Simulation summary

According to r2SCAN+U, Li$_{3}$CrF$_{6}$ [C2/m] has a unit cell volume (Z = 2) of 206.0 Å³.

At the SevenNet-0 (machine-learned potential) level, RbNaIrF6 [P312] shows a unit cell volume (9 atoms) of 171.7 Å³.

According to HSE06+D3(BJ), Ti$_{3}$SSe$_{3}$Te$_{2}$ [P3m1] has a unit cell volume (9 atoms) of 191.2 Å³.

According to GGA-PBE, Ga$_{5}$P$_{4}$As [I-4] has a unit cell volume of 427.5 Å³ and a number of atoms in the cell of 20.

At the r²SCAN level, Zr$_{2}$NiSn [P2$_{1}$/m] shows a unit cell volume (Z = 2) of 160.3 Å³.

According to GGA-PBEsol, AlBP$_{2}$ [Cm] has a unit cell volume (16 atoms) of 250.2 Å³.

At the r²SCAN level, Ti3P-type Nb$_{3}$Si shows a unit cell volume of 544.3 Å³ and a number of formula units Z of 8.

According to r2SCAN+D3(BJ), Ca$_{2}$Al$_{2}$S$_{2}$Se$_{3}$ [P-3m1] has a unit cell volume of 220.4 Å³ and a number of atoms in the cell of 9.